{"compound": "tetragonal Ta2Co5ZnB2", "space_group": "P4/mbm, no. 127", "method": "r2SCAN meta-GGA", "magnetization M [μB per atom]": 0.00}
{"compound": "orthorhombic BaY2Se4", "space_group": "Cmcm, no. 63", "method": "r2SCAN+rVV10 shifted to the HSE06 gap", "calculated absorption threshold measured from the band-gap energy [eV]": 0.71, "E_onset (direct absorption, α = 10/μm) [eV]": 3.37, "α_direct at λ = 589 nm [per μm]": 0.13, "photovoltaic efficiency limit of a 0.5 μm film from direct optical transitions [%]": 10.3}